Computed values

Q: What does Boltzmann equation in r²SCAN+U give for cubic calcium copper oxide (CaCu₃O₄) in #223?
A: The share of the lattice thermal conductivity that is tunnelling between modes at 300 K by the Boltzmann equation in r2SCAN+U is 4.13 % and the mean width of the phonons, as a share of their frequency, at 300 K by the Boltzmann equation in r2SCAN+U is 1.13 %.

Task: estimate the Boltzmann equation in r²SCAN+U+rVV10 result for rhombohedral CaTi(BO₃)₂ in #148.
Answer: share of the lattice thermal conductivity that is tunnelling between modes at 300 K by the Boltzmann equation in r2SCAN+U 3.59 %, lattice thermal conductivity in its worst direction at 300 K by the Boltzmann equation in r2SCAN+U 6.91 W/(m K), ratio of the best direction's lattice thermal conductivity to the worst's at 300 K by the Boltzmann equation in r2SCAN+U 1.65, mean width of the phonons, as a share of their frequency, at 300 K by the Boltzmann equation in r2SCAN+U 1.37 % and mean lattice thermal conductivity in r2SCAN+U with dispersion forces at 300 K 9.91 W/(m K)

Task: estimate the Boltzmann equation in r²SCAN+U result for orthorhombic calcium vanadium oxide (CaV₂O₅) in #59.
Answer: share of the lattice thermal conductivity that is tunnelling between modes at 300 K by the Boltzmann equation in r2SCAN+U 4.69 % and mean width of the phonons, as a share of their frequency, at 300 K by the Boltzmann equation in r2SCAN+U 1.57 %